DFT results

| compound | case | functional | remark | result |
|---|---|---|---|---|
| a-O66.67Hf16.67Si16.67 | interstitial Fe atom (Fe_i) | HSE | this method missed its lab check; a learned potential made the glass | site-to-site standard deviation of the vertical transition level (+3 → +2) relative to the valence band maximum 0.59 eV; site-to-site standard deviation of the vertical transition level (+2 → +1) relative to the valence band maximum 0.25 eV; site-to-site standard deviation of the vertical transition level (+1 → +2) relative to the valence band maximum 0.45 eV; site-to-site standard deviation of the vertical transition level (0 → +1) relative to the valence band maximum 0.33 eV |
| a-O60La20Al20 | P-on-O substitution (PO) | HSE | this method missed its lab check; a learned potential made the glass | site-to-site standard deviation of the vertical transition level (0 → +1) relative to the valence band maximum 0.27 eV; site-to-site standard deviation of the vertical transition level (0 → -1) relative to the valence band maximum 0.28 eV; site-to-site standard deviation of the vertical transition level (-1 → 0) relative to the valence band maximum 0.24 eV |